First-principles data

Formula, Space group, Functional, Remark, Total spin moment [μB/formula unit]
cubic ScCuGe, "F-43m, #216", r2SCAN, -, 0.00
monoclinic Tl3Cr2PuSe6, "C2/m, #12", r²SCAN+rVV10, -, 11.00
CoPt, I41/amd, r2SCAN, -, 2.41
tetragonal CoPt4Zn, "P4/mmm, #123", PBEsol+SOC, -, 2.49
Zr16C8Te7I, P-6m2, r2SCAN, -, 0.00
rhombohedral Bi4Se, "R-3m, #166", r²SCAN+D4, -, 0.00
monoclinic SnGe2O6, "C2/c, #15", r2SCAN, -, 0.00
NdSe2, P21/c, r2SCAN, 4f moments left out, 0.00
cubic CaRuCdH6, "F-43m, #216", r2SCAN, -, 0.00
trigonal TlGeVBr6, "P312, #149", r²SCAN+U+rVV10, -, 2.00
MnSnTa2O8, C2/m, PBEsol, another spin order may be lower, 5.00
monoclinic Rh8CoNi, "P2/m, #10", r2SCAN, another spin order may be lower, 3.75
La4S2Cl3, P-3m1, r²SCAN+rVV10, -, 0.00
orthorhombic KBe4As2Se2, "Amm2, #38", rev-vdW-DF2, -, 0.00
KFeO3, R-3, r2SCAN, -, 0.00
tetragonal AgInPo2, "I-42d, #122", r²SCAN+rVV10, -, 0.00